According to r2SCAN, Fe5Co3 (space group C2) has a resistivity times mean free path along worst axis of 11.0 ×10⁻¹⁶ Ω m² and a spin polarisation of current of 71 %.

According to r2SCAN, Fe14AlSi (space group P4/mmm, no. 123) has a resistivity times mean free path along worst axis of 13.7 ×10⁻¹⁶ Ω m² and a spin polarisation of current of 69 %.

At the r2SCAN level, Hf2Ni6Ge (space group P-3m1, no. 164) shows a resistivity times mean free path along worst axis of 17.0 ×10⁻¹⁶ Ω m².

At the r2SCAN level, Ba2MgPt4Ga3 (space group P-4m2, no. 115) shows a resistivity times mean free path along worst axis of 26.0 ×10⁻¹⁶ Ω m².

At the r2SCAN level, Y2Pt4AuGa3 (space group P-4m2, no. 115) shows a resistivity times mean free path along worst axis of 21.0 ×10⁻¹⁶ Ω m².

According to r2SCAN, SrCaCuGe2Si (space group Fmmm, no. 69) has a resistivity times mean free path along worst axis of 118 ×10⁻¹⁶ Ω m².

According to r2SCAN, Ca2Pd2Cu (space group C2/c, no. 15) has a resistivity times mean free path along worst axis of 25.0 ×10⁻¹⁶ Ω m².

At the r2SCAN level, Nd5Ir2 (space group C2/c, no. 15) shows a resistivity times mean free path along worst axis of 29.0 ×10⁻¹⁶ Ω m².

At the r2SCAN level, VRu2Be (space group P4/mmm, no. 123) shows a resistivity times mean free path along worst axis of 14.0 ×10⁻¹⁶ Ω m².

At the r2SCAN level, SrPt2Al2 (space group P4/nmm) shows a resistivity times mean free path along worst axis of 32.1 ×10⁻¹⁶ Ω m².

At the r2SCAN level, YZrPSe (space group R3m, no. 160) shows a resistivity times mean free path along worst axis of 88.4 ×10⁻¹⁶ Ω m².

At the r2SCAN level, Pd4CuIn (space group C2/m, no. 12) shows a resistivity times mean free path along worst axis of 12.8 ×10⁻¹⁶ Ω m².